Calculated properties

We ran r²SCAN on VRu2Ir (Ama2) and found that its sizes of spin moments (with spin-orbit coupling, V) is 0.57 μB and its net spin moment (with spin-orbit coupling) is 0.38 μB per formula unit.
We ran HSE06 with spin–orbit coupling on holes in 2H-tungsten disulfide (P63/mmc) and found that its highest power factor over relaxation time (900 K) is 27 ×10¹⁰ W/(m K² s).
When the (100) facet of ordered In0.6Ga0.4Sb (I-4m2) (9.0 Å film) is calculated with r²SCAN+SOC (remark: doubtful: it includes the strain energy of another functional's geometry), the surface energy is 0.47 J/m2.
When an oxygen vacancy in ZrCuSiAs-type LaZnAsO (P4/nmm) is calculated with r²SCAN with HSE06 band edges (remark: further charges may be stable), the transition level above valence band (+2/+1) is 0.53 eV and the transition level below conduction band (+2/+1) is 0.78 eV.
We ran PBEsol on SrAlGaGe2 (I-4m2) and found that its energy of formation is -0.34 eV/atom.
We ran r²SCAN with HSE06 band edges on interstitial bismuth in SrBi2O6 (P-31m) (in equilibrium with the phases into which the crystal would decompose) (remark: further charges may be stable) and found that its formation energy with Fermi level at valence band top (charge +3) is -3.63 eV, its formation energy with Fermi level at valence band top (charge +2) is -1.60 eV, its formation energy with Fermi level at valence band top (charge +1) is 0.52 eV and its formation energy with Fermi level at valence band top (charge 0) is 3.23 eV.
When LiNb2O5 (Cmcm) is calculated with r²SCAN, with independent particles, the film's extinction coefficient k at 365 nm is 0.02 and the film's refractive index n at 365 nm is 2.04.
We ran r²SCAN with HSE06 band edges on lithium on the cadmium site in ordered Cd0.75Zn0.25O (Pmn21) (site 4b at 0.25 0.33 0.5) and found that its transition level below conduction band (+1/0) is 1.23 eV, its transition level above valence band (0/-1) is 0.18 eV and its transition level below conduction band (0/-1) is 1.12 eV.
We ran r²SCAN on Ba2InGa3Ge4 (P-4m2) and found that its bulk modulus is 52 GPa.
When CrF3·9H2O (R3) is calculated with r²SCAN+U+rVV10, the theoretical band gap is 4.34 eV.
We ran r²SCAN on the (0001) facet of Er5Si3 (P63/mcm) and found that its surface energy is 1.29 J/m2.
When VRu5ZrN7 (R3m) is calculated with r²SCAN, the net moment is 0.21 μB/atom.
When barium hexafluorogermanate (BaGeF6) (R-3) is calculated with r²SCAN, the lowest optical phonon at the zone centre (negative if imaginary) is 74.88 cm⁻¹, the mean electronic relative permittivity is 2.130, the long-wavelength refractive index (mean over directions) is 1.460 and the birefringence (extraordinary less ordinary index) is 0.001.
We ran MACE-MPA-0 (machine-learned potential) on VWCo2Sb2 (P-4m2) and found that its shear modulus (Hill average) is 49.84 GPa, its Young's modulus (Hill average) is 134.9 GPa, its elastic constant C11 is 217.9 GPa, its elastic constant C12 is 135.6 GPa, its elastic constant C13 is 109.6 GPa and its elastic constant C33 is 235.2 GPa.
We ran PBEsol on niobium on the zirconium site in ZrAu2Al (Fm-3m) (1 in 8) and found that its substitution energy is 1.91 eV.
We ran r²SCAN+rVV10 on Sn8Sb4Te3 (C2/m) and found that its energy of formation is -0.03 eV/atom.